First-principles data

As2CaRu2 [I4/mmm, tetragonal] by r²SCAN -> plasma energy 3.8 eV, root mean square Fermi speed 0.61 ×10⁶ m/s, coupling weighted logarithmic mean phonon energy 15 meV, coupling weighted root mean square phonon energy 19 meV, lambda times mean square phonon energy 96 meV², phonon energy below which half of lambda lies 15 meV
GaGeHf4 [I422, tetragonal] by r²SCAN -> plasma energy 3.6 eV, root mean square Fermi speed 0.40 ×10⁶ m/s, coupling weighted logarithmic mean phonon energy 14 meV, coupling weighted root mean square phonon energy 16 meV, lambda times mean square phonon energy 85 meV², phonon energy below which half of lambda lies 13 meV
MgPdSn [F-43m, cubic] by r²SCAN -> plasma energy 7.6 eV, root mean square Fermi speed 1.05 ×10⁶ m/s, states of both spins at Fermi level 0.42 per eV per atom, electron phonon coupling lambda 0.34, transport electron phonon coupling 0.33, phonon energy below which half of the transport coupling lies 14 meV
MgNi3B2 [P6422] by r²SCAN -> plasma energy (a) 1.4 eV, plasma energy (c) 2.2 eV